DFT results

NbTiC2 [P4/mmm], (0 0 1) surface plane, outermost layer NbC, subsurface TiC; r²SCAN; work function: 3.57 eV
Nb2Se9 [P-1], P on Se's site, site 2i at 0.08 0.84 0.17; r2SCAN+rVV10 with HSE06 band edges; zero phonon line (hole capture at charge -1): 0.83 eV; relaxation energy (hole capture at charge -1): 0.22 eV; mean phonon energy (hole capture at charge -1): 28 meV; lower bound on the Huang Rhys factor (hole capture at charge -1): 7.6; classical barrier to nonradiative capture (hole capture at charge -1): 0.43 eV; emission peak if radiative (hole capture at charge -1): 0.61 eV
TiHf3 [Imm2]; r²SCAN; states at Fermi level with spin-orbit coupling: 0.75 per eV per atom; cohesive energy with spin-orbit coupling: 5.65 eV/atom
SiTe2 [I-42d], (0 0 1) surface plane, outermost layer half a plane of Te, subsurface Si; r2SCAN+rVV10; filled surface states above valence top: 0.11 eV; tensile surface stress averaged over directions: 0.1 N/m
Ca24CuMg7O32 [Fmmm], (101) surface; r²SCAN; surface energy: 0.74 J/m²
CuFe2Hf5 [P3m1]; r²SCAN; density: 12.45 g/cm³; energy above competing phases: 52 meV/atom; states at Fermi level: 0.61 per eV per atom
Ba [Im-3m], (2 1 1) surface plane; r²SCAN; work function: 2.31 eV [expt.: Ba (Im-3m): work function 2.52 eV (approximate, photoelectric threshold)]
Ni2Fe3 [Immm]; GGA-PBEsol; density: 8.711 g/cm³; mean distance to the nearest neighbour: 2.472 Å; lattice constant a: 2.472 Å; lattice constant b: 3.509 Å; lattice constant c: 12.52 Å; mean distance from the Ni site to its 8 nearest neighbours: 2.477 Å
Be2Cd3STe4 [Cm], strained +1.5% in shear between [010] and [100]; HSE06; calculated band gap: 1.99 eV
AgPO3 [P21/c]; r²SCAN; elastic constant (C46): 3.4 GPa
Cr2CeK3O8 [Cm]; r2SCAN+U shifted to the HSE06 gap; refractive index at 589 nm (nearly perpendicular to the ab plane): 1.83; refractive index at 589 nm (along b): 2.17; refractive index at 589 nm (at 7° from a): 2.20
Y3Zn9In2 [Immm]; r²SCAN; shear modulus: 45.1 GPa; Young's modulus: 114 GPa; Poisson ratio: 0.26; density: 6.84 g/cm³; hydrostatic bulk modulus: 78.8 GPa; universal anisotropy index: 1.2
GaCuCl4 [Pna21]; r²SCAN; hole mass (along a): 17 m_e; hole mass (along b): 48 m_e
15R-SiC, silicon 2p core state, reference: silicon, in space group 227; r²SCAN; binding energy from the valence band top: 99.11 eV; binding energy shift: 0.32 eV; initial state part of the shift: -0.48 eV; screening part of the shift: 0.80 eV
TaNiP2 [Pnma], electrons; r2SCAN + spin-orbit coupling (remark: The undoped crystal's own electrons and holes change the coefficient by 10 μV/K or more up to 10²¹ per cm³ at 300 K, up to 10²¹ at 600 K and up to 10²¹ at 900 K, and the second set's often at heavier doping and lower temperature too. Those values, of which some even have their sign reversed, hang on the overlap, and on giving electrons and holes the same relaxation time. r2SCAN can close a real gap); Seebeck coefficient at 600 K (doping 1e+21 per cm³): 4 μV/K
MoCu2O4 [Fddd], Nb_Mo; r2SCAN with HSE06 band edges (remark: further charges may be stable); unpaired electrons (charge 0): 1; unpaired electrons (charge -1): 0.00